DFT results

r2SCAN run on orthorhombic N1 Si1 Ta3 (Cmcm) finished: B0 = 266 GPa
r2SCAN run on ScHf2Ni9 (P4/mmm) finished: net spin moment μS from a spin-orbit calculation = 0.26 μB per formula unit
r²SCAN+rVV10 run on Bi4As3 (R-3m) finished: bulk resistivity times mean free path along the axis where the product is largest = 12.4 ×10⁻¹⁶ Ω m²
HSE06 run on Ga1 N1, complex of F replacing N and Zn replacing Ga finished: total magnetic moment in charge state +1 = 0 μB, total magnetic moment in charge state -1 = 0 μB
r2SCAN run on monoclinic F7 La1 Rb3 (Cm) finished: magnetic moment per atom = 0.09 μ_B/atom
r²SCAN+rVV10 run on triclinic C38H24Co2N6O10 (P-1) finished: in-plane electron effective mass = 4.9 m₀, electron effective mass mn* (density of states) = 4.9 m₀, effective density of states for electrons at T = 300 K = 2.7e+20 per cm³, gap to the next-higher conduction band in the same spin channel = 0.06 eV, separation between Ec↑ and Ec↓ = 0.08 eV, hole DOS effective mass = 13 m₀
r²SCAN+rVV10 run on Se(10-10) (P3_121) deposited on GaN(10-10) (P6_3mc) finished: ideal work of separation (W_sep) = 0.648 J/m^2, shortest interatomic distance across the interface = 1.88 Å, interfacial dipole = 0.315 eV
r2SCAN run on Pd5GaAs (P4/mmm), (112) surface, ending in 2 Pd over PdGaAs finished: surface energy γ = 1.29 J/m^2
r²SCAN+rVV10 run on Pb6Se5 (C2/m) finished: V/N = 29.9 Å³ per atom
r²SCAN+rVV10 run on C3H8Cl5N2NaO2Os (P-1) finished: Bader volume averaged over Cl sites = 29.3 Å³
r²SCAN+rVV10 run on monoclinic P1 S1 Sb2 Sr6 (P2_1/c) finished: magnetic moment per atom = 0.10 μ_B/atom
r2SCAN run on CuSnSb (Pmn21) finished: formation energy = 0.08 eV per atom
r²SCAN+rVV10 with HSE06 band edges run on P63mc AlN(10-10) on Cmcm InVO4(011) finished: ΔEv (film relative to the substrate) = 0.305 eV, ΔEc (film relative to the substrate) = 1.30 eV
PET-MAD-S 1.6 (machine-learned potential) run on triclinic F6 In1 Rb1 Sn1 (P1) (remark: doubtful) finished: V/N = 17.2 Å³ per atom
r²SCAN+rVV10 run on Pt(111) on SrF2(110) (fluorite structure) (remark: this method failed a lab check: a work of adhesion's change between two substrates) finished: separation work = 0.54 J/m^2, work of adhesion Wad (at most 2γ_metal) = 0.54 J/m^2, Young contact angle θY = 138 °
r2SCAN run on orthorhombic Al1 Sc1 Si1 (Pnma) finished: interband contribution to ε2 at 0.5 eV = 72, interband contribution to ε2 at 0.75 eV = 50, interband contribution to ε2 at 1 eV = 43, interband contribution to ε2 at 1.25 eV = 32, interband contribution to ε2 at 1.5 eV = 28, interband contribution to ε2 at 2 eV = 21
r2SCAN run on monoclinic N6 Sc3 Ta1 Zr2 (C2/m) finished: interband contribution to ε2 at 3 eV = 1.8, interband contribution to ε2 at 5 eV = 5.1
r²SCAN+U run on orthorhombic Ni2 Np1 O8 Pd1 (Cmmm) finished: size of the spin moment per nickel atom with spin-orbit interaction included = 1.55 μB, size of the spin moment per palladium atom with spin-orbit interaction included = 0.18 μB, size of the spin moment per neptunium atom with spin-orbit interaction included = 0.82 μB, net spin moment μS from a spin-orbit calculation = 4.98 μB per formula unit
HSE06 run on chalcopyrite CdSiP2, +1.5% strain along the [100] axis, no transverse cell relaxation finished: ⟨dNN⟩ = 2.344 Å, minimum first-shell distance around Si = 2.263 Å, distance from Si to its farthest first-shell neighbor = 2.267 Å
r2SCAN run on Sr3HgPtO6 (R-3c) finished: ΔE_hull = 0.0 meV atom⁻¹, cohesive energy = 4.63 eV per atom, theoretical density = 7.87 g/cm3, E_form (SOC) = -2.036 eV per atom
r2SCAN run on Nb4Rh (Fmmm) finished: bulk resistivity times mean free path along the axis where the product is largest = 12.7 ×10⁻¹⁶ Ω m²
HSE06 run on Ge3Si3N8 (R3) finished: lattice constant a = 9.342 Å, cell parameter along the c axis = 5.734 Å, theoretical density = 4.760 g/cm3, ⟨dNN⟩ = 1.758 Å, minimum first-shell distance around N = 1.727 Å, distance from N to its farthest first-shell neighbor = 1.851 Å
HSE06+D3 run on monoclinic Bi1 O12 Pb3 V3 (Cc) finished: theoretical band-gap energy = 3.75 eV
r2SCAN run on orthorhombic Ga1 Zr5 (Cmmm) finished: PDOS(EF) of zirconium 4d orbitals per eV per atom of Zr = 1.17, PDOS(EF) of gallium 4s orbitals per eV per atom of Ga = 0.018, PDOS(EF) of gallium 4p orbitals per eV per atom of Ga = 0.25